Al<sub>2</sub>RuPd (space group Fm-3m)
functional: MS2
volume: 14 Å³ per atom

Mg<sub>4</sub>GeSe<sub>5</sub> (space group I4/m), (001)-plane biaxial strain: +1.5%
functional: TPSS
energy relative to the unstrained cell: 3.095 meV/atom
mean in-plane stress, positive in tension: 2.035 GPa

Rb2LuScS4 (space group P-3m1)
functional: HSE06
computed smallest direct gap: 3.767 eV

ZnInF<sub>3</sub> (space group Cmcm), conduction electrons
functional: HSE06 + spin-orbit coupling
Seebeck coefficient at 900 K (doping 1e+18 per cm³): -57 μV/K
Seebeck coefficient at 900 K (doping 1e+19 per cm³): -317 μV/K
Seebeck coefficient at 900 K (doping 1e+20 per cm³): -291 μV/K
Seebeck coefficient at 900 K (doping 1e+21 per cm³): -81 μV/K

BaSrCdAs<sub>2</sub>(100) surface (space group Cmc2<sub>1</sub>), 6.7 Å thin film
functional: PBEsol
surface electron affinity: 3.3 eV

Y<sub>2</sub>MoCoSi<sub>2</sub>C (space group Cm)
functional: r²SCAN
net magnetic moment: 0.0 μB per atom

Zr<sub>3</sub>O (space group P6<sub>3</sub>22), Ni on the Zr site, substitution level 1/18
functional: r²SCAN
substitution energy: 1.5 eV

C20H18Br2O4 (space group P-1)
functional: r2SCAN+rVV10
field gradient Vzz (Br): 72.2 ×10²¹ V/m²
field gradient's asymmetry (Br): 0.03
quadrupole coupling size (Br): 539 MHz
highest NQR line (Br): 269 MHz

AlIrZn2 (space group I-4m2)
functional: PET-OMat-S (machine-learned potential)
volume: 14 Å³ per atom

SrNi<sub>6</sub>Si<sub>4</sub> (space group P-6m2)
functional: r²SCAN
resistivity times mean free path along worst axis: 24.1 ×10⁻¹⁶ Ω m²

Mg<sub>3</sub>TiCo<sub>2</sub> (space group Fd-3m)
functional: r²SCAN
largest spin moment within a sphere: 1.18 μB
best other order less best altermagnet: -79 meV per magnetic atom

PdO2 (space group R-3m)
functional: r2SCAN+rVV10
isochoric specific heat at 298 K: 0.377 J/(g K)

CaTeO3 (space group P21)
functional: r²SCAN
elastic constant (C46): -2.1 GPa

Ge<sub>5</sub>SbTe<sub>7</sub> (space group Cm)
functional: r2SCAN+rVV10
net magnetic moment: 0.0 μB per atom

La<sub>2</sub>RhAu (space group R-3m)
functional: r²SCAN
states at the Fermi level per eV per atom of its element (La 5d): 0.57
states at the Fermi level per eV per atom of its element (La 4f): 0.064
states at the Fermi level per eV per atom of its element (Rh 4d): 0.075
states at the Fermi level per eV per atom of its element (Au 5d): 0.031

CoGaO<sub>3</sub> (space group R-3)
functional: r2SCAN+U
quadrupole coupling size (Ga): 14.6 MHz
highest NQR line (Ga): 7.28 MHz
field gradient Vzz (O): -6.37 ×10²¹ V/m²
field gradient's asymmetry (O): 0.31
quadrupole coupling size (O): 3.94 MHz
highest NQR line (O): 1.16 MHz

Ca<sub>6</sub>Sb<sub>2</sub>AsP (space group P2<sub>1</sub>/c), O on the P site, growth conditions most conducive to defect formation
functional: r2SCAN+rVV10 with HSE06 band edges
remark: further charges may be stable
formation energy with Fermi level at valence band top (charge +1): 0.67 eV
formation energy with Fermi level at valence band top (charge -1): 4.41 eV

Cu<sub>2</sub>O<sub>3</sub> (space group R-3c)
functional: r2SCAN+U+rVV10
shear modulus: 98 GPa
Young's modulus: 254 GPa

antiperovskite Sc<sub>3</sub>InN
functional: r²SCAN
vibrational free energy (50 K): 46 meV/atom
vibrational free energy (100 K): 44 meV/atom
vibrational free energy (200 K): 32 meV/atom
vibrational free energy (298 K): 10 meV/atom
vibrational free energy (600 K): -97 meV/atom
vibrational free energy (1000 K): -297 meV/atom

TiNI (space group P4/nmm)
functional: r2SCAN+rVV10
net magnetic moment: 0.0 μB per atom

Ba4SbAs (space group P4/mmm)
functional: AM05
formation energy: -0.8 eV per atom

Co<sub>4</sub>Pt (space group Imma)
functional: r²SCAN
states at Fermi level with spin-orbit coupling: 0.65 per eV per atom
cohesive energy with spin-orbit coupling: 4.77 eV/atom

CoInZrSe<sub>3</sub> (space group Cmcm)
functional: r²SCAN
hole mass (along c): 0.20 m_e
hole mass (along a): 1.1 m_e
hole mass (along b): 2.9 m_e

Cr3Te4 (space group C2/m)
functional: r2SCAN+rVV10
states at Fermi level with spin-orbit coupling: 0.32 per eV per atom